Computed values

Mn2CoNi9 (space group P-3m1) | MACE-MPA-0 (machine-learned potential) | average volume per atom 11 Å³ per atom
LiP2 (space group P21/c) | r2SCAN shifted to the HSE06 gap | refractive index (589 nm, nearly ⊥ bc plane) 2.85 | n at 589 nm along the indicatrix axis 9° from the crystallographic c axis 3.13 | refractive index n along [010] at λ = 589 nm 3.13
Sc2RuZn (space group P4/mmm) | r²SCAN | lightness in the CIE L*a*b* color space 75 | a* -2 | b* (CIELAB color) 6 | chroma C* 7
alpha-silicon nitride (space group P31c), Cr(Si) | the study of a defect (r2SCAN, along one configuration coordinate) | defect luminescence FWHM at 300 K 0.68 eV | defect Huang-Rhys factor S 8.6
La4Sn3PbO4 (space group I4mm) | rev-vdW-DF2 (remark: doubtful) | average DOS within approximately ±0.4 eV of the Fermi level 0.325 states/eV per atom
Zr2TiNiPd3As4 (space group Pm) | r²SCAN | electric field gradient V_zz at Ti -1.51 ×10²¹ V/m² | asymmetry parameter of the electric field gradient at Ti 0.01 | Ti quadrupolar coupling magnitude 8.99 MHz | Ti NQR frequency ν_NQR (highest line) 1.93 MHz | electric field gradient V_zz at Ni -1.84 ×10²¹ V/m² | asymmetry parameter of the electric field gradient at Ni 0.82
Ti5Se4 (space group I4/m) | r²SCAN | percentage change in lattice constant a for a volume change of 1% 0.32 | percent change in lattice parameter c per 1% change in volume 0.37
Gd3Bi0.25Sb0.75O3 (space group C2/m), randomly mixed alloy | r²SCAN | mean absolute spin magnetic moment within Gd atomic spheres 6.84 μB